{"compound": "LuWO4", "space_group": "P2/c", "method": "harmonic phonons (r2SCAN+U+rVV10, with PBEsol+U's Born charges)", "ω_upper/ω_lower of the lowest-lying phonon gap (r2SCAN+U, 1 if none)": 1.03, "zero-point energy (r2SCAN+U) [meV/atom]": 67.3, "vibrational entropy at 298 K (r2SCAN+U) [J/(mol K)]": 121.2, "harmonic lattice specific heat at T = 298 K at the r²SCAN+U level [J/(mol K)]": 113.4}
{"compound": "a-Ge–Si–Te (21 at.% Ge, 40 at.% Si and 39 at.% Te)", "method": "r2SCAN+rVV10", "remark": "a learned potential made the glass", "vibrational entropy (300 K) [k_B per atom]": 4.26, "ZPE [meV/atom]": 36.4}
{"compound": "HfMoZr2Se8", "space_group": "C2/m", "method": "PBEsol+DMFT", "electronic specific heat coefficient [mJ/(mol K²)]": 28.26}
{"compound": "ScCo3Ge2", "space_group": "P6/mmm", "method": "r²SCAN", "energy above hull (E_hull) [meV/atom]": 111, "E_coh per atom [eV per atom]": 4.61, "Fermi-level density of states [per eV per atom]": 0.45, "unenhanced Sommerfeld coefficient γ [mJ/(mol K²)]": 6.36, "theoretical density [g cm⁻³]": 7.41}
{"compound": "YRhCd4", "space_group": "F-43m", "method": "PBEsol+DMFT", "electronic specific heat coefficient [mJ/(mol K²)]": 0.330}
{"compound": "TlAlSe2", "space_group": "I4/mcm", "method": "r2SCAN+rVV10", "S_vib at 50 K [J/(mol K)]": 41.6, "S_vib at 100 K [J/(mol K)]": 81.2, "S_vib at 200 K [J/(mol K)]": 135.2, "S_vib at 298 K [J/(mol K)]": 171.2, "S_vib at 600 K [J/(mol K)]": 238.4, "S_vib at 1000 K [J/(mol K)]": 288.8}
{"compound": "Mg8Pd2Si", "space_group": "C2/m", "method": "r²SCAN", "energy above hull (E_hull) [meV/atom]": 53, "E_coh per atom [eV per atom]": 2.72, "Fermi-level density of states [per eV per atom]": 0.32, "unenhanced Sommerfeld coefficient γ [mJ/(mol K²)]": 8.2, "theoretical density [g cm⁻³]": 3.43}
{"compound": "NiB (nickel monoboride)", "space_group": "Pnma", "method": "PBEsol+DMFT", "electronic specific heat coefficient [mJ/(mol K²)]": 2.076}
{"compound": "Ta5Ni", "space_group": "C2/m", "method": "PBEsol+DMFT", "electronic specific heat coefficient [mJ/(mol K²)]": 13.644}
{"compound": "Ca2NiCu3", "space_group": "P63/mmc", "method": "r²SCAN", "energy above hull (E_hull) [meV/atom]": 36, "E_coh per atom [eV per atom]": 3.49, "Fermi-level density of states [per eV per atom]": 0.52, "unenhanced Sommerfeld coefficient γ [mJ/(mol K²)]": 7.38, "theoretical density [g cm⁻³]": 5.51}
{"compound": "La2Pd3InAl4", "space_group": "P-4m2", "method": "r²SCAN", "energy above hull (E_hull) [meV/atom]": 63, "E_coh per atom [eV per atom]": 4.49, "Fermi-level density of states [per eV per atom]": 0.59, "unenhanced Sommerfeld coefficient γ [mJ/(mol K²)]": 13.9, "theoretical density [g cm⁻³]": 6.60}
{"compound": "Ni2CuB2", "space_group": "P4/mbm", "method": "r²SCAN", "energy above hull (E_hull) [meV/atom]": 64, "E_coh per atom [eV per atom]": 5.25, "Fermi-level density of states [per eV per atom]": 0.31, "unenhanced Sommerfeld coefficient γ [mJ/(mol K²)]": 3.70, "theoretical density [g cm⁻³]": 7.95}